compound	space group	theory	result
Rh2IrGa4	Cmmm, orthorhombic	r2SCAN	EFG asymmetry parameter η at the Rh site 0.49
LiTbCu2P2	P-3m1	r2SCAN	EFG asymmetry parameter η at the P site 0.00
CaLaN	P3m1, trigonal	r²SCAN+rVV10	EFG asymmetry parameter η at the N site 0.00
Ir2HfSi	Cmcm, orthorhombic	r2SCAN	EFG asymmetry parameter η at the Si site 0.81
YCu3Pd4O12	Im-3	r²SCAN+U	EFG asymmetry parameter η at the O site 0.91; magnitude of e²qQ/h at the O site 7.79 MHz; max. NQR freq. (O) 2.09 MHz
Ti2MnCoPt2Al2	P-4m2, tetragonal	r2SCAN	EFG asymmetry parameter η at the Co site 0.00
Rb4BaMn3F12	Im-3m, cubic	r²SCAN+U	EFG asymmetry parameter η at the Mn site 0.00; magnitude of e²qQ/h at the Mn site 47.9 MHz; max. NQR freq. (Mn) 14.4 MHz
LaPt3Ge	P4mm	r2SCAN	EFG asymmetry parameter η at the La site 0.00; zz component of the Ge electric-field-gradient tensor in its principal axis system -4.20 ×10²¹ V/m²; EFG asymmetry parameter η at the Ge site 0.00
PbHgI2	R3m, rhombohedral	r²SCAN+rVV10	EFG asymmetry parameter η at the Pb site 0.00